DFT results

DFT (PBEsol) predicts that Ba2HfSnO6 (Fm-3m) (window: 700 1400) has a Raman shift of the strongest line from 700 to 1400 cm⁻¹ of 777 cm^-1, an absolute Raman efficiency of the dominant line in the 700–1400 cm⁻¹ window of 59.3 10⁻⁹ per cm and steradian, a combined scattering efficiency of all Raman peaks from 700 to 1400 cm⁻¹ (longitudinal optical phonons omitted) of 59.3 10⁻⁹ per cm and steradian, a peak area of the strongest Raman mode in the 700–1400 cm⁻¹ region normalized to the area of the entire spectrum of 47 % and a highest Γ-point phonon frequency without LO–TO splitting of 777 cm^-1.
DFT (r2SCAN) gives K2ZnCH6 (Pnma) (remark: with a line 89% as strong at 744 cm⁻¹) a Raman shift of the strongest line from 700 to 1400 cm⁻¹ of 1238 cm^-1.